Calculations on monoclinic Ti2SnO5 (space group P21/c) with r²SCAN+rVV10 yield a calculated bandgap energy of 1.69 eV. With TASK, we obtain for orthorhombic Ga2BPAs2 (space group Imm2) a calculated bandgap energy of 0.86 eV. With HSE06, we obtain for TlNiS (space group P21/c) a calculated bandgap energy of 0.35 eV. Calculations on Mn2Mo3O8 (space group P63mc) with r²SCANh yield a calculated bandgap energy of 2.14 eV. Calculations on Y2VO4(AsO4) (space group I-4m2) with HSE06 yield a calculated bandgap energy of 5.06 eV. With HSE06, we obtain for monoclinic HgCd2Te3 (space group Cc) a calculated bandgap energy of 1.01 eV. Calculations on rhombohedral RhIr(BO3)2 (space group R-3) with HSE06 yield a calculated bandgap energy of 3.01 eV. Calculations on TiSnS4 (space group Imma) (1 + 1 superlattice) with HSE06 yield a calculated bandgap energy of 0.78 eV. With DD-r²SCANH, we obtain for monoclinic Be2Sn2P3As (space group C2) (+2.4% biaxial strain in the (001) plane, other dimensions held) a calculated bandgap energy of 1.51 eV. With HSE06, we obtain for cubic CsRb2Bi (space group Fm-3m) a calculated bandgap energy of 0.94 eV. With HSE06, we obtain for monoclinic B2SbAs (space group Cm) (Cm order with 50% unlike pairs) a calculated bandgap energy of 1.28 eV. With HSE06, we obtain for orthorhombic Ca2PdIn (space group Cmmm) a calculated bandgap energy of 0.00 eV.